Computed values

r²SCAN predicts that Cu2AuIr (R3m) has a minimum optical phonon frequency ω_min at the Γ point (imaginary modes negative) of 49.89 cm⁻¹.
r²SCAN with HSE06 band edges predicts that a Ti atom occupying a Ta lattice site in ordered LiTa0.5Nb0.5O3 (R3) has a (2+/3+) charge transition level above the VBM of 1.02 eV and a (2+/3+) charge transition level below the CBM of 4.08 eV.
r²SCAN with HSE06 band edges predicts that N on O's site in LiCl·H2O (Cmcm) (in the growth that favours it most) (remark: further charges may be stable) has a charge-state +3 formation energy (E_F at the VB maximum) of 0.89 eV, a charge-state +2 formation energy (E_F at the VB maximum) of 1.14 eV, a charge-state +1 formation energy (E_F at the VB maximum) of 1.33 eV, a charge-state 0 formation energy (E_F at the VB maximum) of 3.53 eV and a charge-state -1 formation energy (E_F at the VB maximum) of 6.86 eV.
r²SCAN+rVV10 predicts that Th4GeAs3 (Cmmm) has a V/N of 27 A^3/atom.
r²SCAN+rVV10 shifted to the HSE06 gap predicts that Cs5AgI4 (I4/mmm) has a computed onset–gap separation (E_onset − E_gap) of 0.00 eV, a direct absorption onset at α = 10 μm⁻¹ of 2.97 eV, a direct-transition absorption coefficient α(589 nm) of 3.9 per μm and a theoretical maximum power conversion efficiency of a 0.5 μm thick solar cell from direct absorption of 20.7 %.
r²SCAN+rVV10 gives Fm-3m Al(110) on Pmn21 Cu3AsS4(010) a shortest interfacial contact distance of 2.21 Å and an interfacial dipole of -0.916 eV.
r²SCAN with HSE06 band edges gives H in an interstitial position in low-temperature monoclinic barium bismuth oxide (P21/c) (growth conditions most conducive to defect formation) (remark: further charges may be stable) a formation energy with the Fermi level at midgap of 0.70 eV.
HSE06 predicts that NaKAuAs (Ama2) has a computed E_g (direct) of 1.417 eV.